Simulation summary

We ran r2SCAN+rVV10 on K4Y3SbSe8 (R-3m) (at 300 K) and found that its force from third-order IFCs as % of that from second-order IFCs at classical thermal displacements is 19 and its percent of heat-carrying phonon scattering due to four-phonon processes is 11.
When Sc5Ni2Pd (I4/mcm) is calculated with DFT-r2SCAN, the absolute value of the nuclear quadrupole coupling constant of palladium is 20.4 MHz and the highest NQR transition frequency for Pd is 6.12 MHz.
We ran DD-RSH-CAM on Nb on Ti's site in In2TiO5 (Pnma) and found that its (+/0) level relative to the valence band maximum is 4.51 eV and its (+/0) level's depth below the conduction band minimum is 0.00 eV.
When HfMgLu₂O₆ (P2₁/c) is calculated with DFT-r2SCAN, the ρ is 9.15 g/cc, the formation energy with respect to competing phases is 56 meV per atom and the cohesion energy is 7.00 eV/atom.